DFT results

Task: estimate the r2SCAN with HSE06 band edges result for S on the O site in β-PtO₂ (assuming phase equilibrium with the bulk decomposition products).
Answer: formation energy ΔEf with the Fermi level at the center of the bandgap 3.67 eV

Task: estimate the AM05 result for Pb₇S₃Se₃Te (P1).
Answer: calculated largest eigenvalue gap in the neighborhood of the Fermi level 0.442 eV and calculated E_gap (HOMO-LUMO) 0.442 eV